ordered Cd0.25Zn0.75Se (space group P-4m2) | PET-OMat-S+D3(BJ) (machine-learned potential) | orientation-averaged phonon thermal conductivity at 300 K: 6.992 W/m-K | κ_lat ⊥ c at 300 K: 7.718 W/m-K | lattice thermal conductivity parallel to c (300 K): 5.541 W/m-K | mean phonon thermal conductivity κph at 300 K, excluding phonon-isotope scattering: 7.213 W/m-K